DFT results

Formula; Symmetry; Functional; Result
BaSr2O3; P-3m1; DFT (r2SCAN); "rms displacement at 298 K (Ba, c) 0.091 Å; rms displacement at 298 K (Ba, perpendicular to c) 0.087 Å; rms displacement at 298 K (Sr, c) 0.080 Å; rms displacement at 298 K (Sr, perpendicular to c) 0.082 Å; rms displacement at 298 K (O, c) 0.096 Å; rms displacement at 298 K (O, perpendicular to c) 0.096 Å"
GaLaO₆Te; P-31c; DFT (r2SCAN); "rms displacement at 298 K (La, c) 0.065 Å; rms displacement at 298 K (La, perpendicular to c) 0.086 Å; rms displacement at 298 K (Ga, c) 0.081 Å; rms displacement at 298 K (Ga, perpendicular to c) 0.065 Å; rms displacement at 298 K (Te, c) 0.067 Å; rms displacement at 298 K (Te, perpendicular to c) 0.058 Å"
InPb₃Zr₅; P6₃/mcm; DFT (r2SCAN); "rms displacement at 298 K (Zr, c) 0.079 Å; rms displacement at 298 K (Zr, perpendicular to c) 0.080 Å; rms displacement at 298 K (In, c) 0.070 Å; rms displacement at 298 K (In, perpendicular to c) 0.079 Å; rms displacement at 298 K (Pb, c) 0.081 Å; rms displacement at 298 K (Pb, perpendicular to c) 0.077 Å"
BaCoO₈V₂; P-3; r2SCAN+U; "rms displacement at 298 K (O, c) 0.105 Å; rms displacement at 298 K (O, perpendicular to c) 0.099 Å"
molybdenum trichloride (MoCl₃); P-31c; r2SCAN+U+rVV10; "rms displacement at 298 K (Mo, c) 0.121 Å; rms displacement at 298 K (Mo, perpendicular to c) 0.108 Å; rms displacement at 298 K (Cl, c) 0.136 Å; rms displacement at 298 K (Cl, perpendicular to c) 0.130 Å"
HfNiO₆Pt; P4₂nm; r2SCAN+U; "rms displacement at 298 K (O, c) 0.071 Å; rms displacement at 298 K (O, perpendicular to c) 0.084 Å"
lithium monophosphide (LiP); P2₁/c; DFT (r2SCAN); "rms displacement at 298 K (Li, a) 0.157 Å; rms displacement at 298 K (Li, b) 0.129 Å; rms displacement at 298 K (Li, c) 0.167 Å; rms displacement at 298 K (P, a) 0.101 Å; rms displacement at 298 K (P, b) 0.098 Å; rms displacement at 298 K (P, c) 0.102 Å"
INd₃S₈Si₂; C2/c; DFT (r2SCAN); "rms displacement at 298 K (Nd, a) 0.097 Å; rms displacement at 298 K (Nd, b) 0.095 Å; rms displacement at 298 K (Nd, c) 0.100 Å; rms displacement at 298 K (Si, a) 0.092 Å; rms displacement at 298 K (Si, b) 0.091 Å; rms displacement at 298 K (Si, c) 0.083 Å"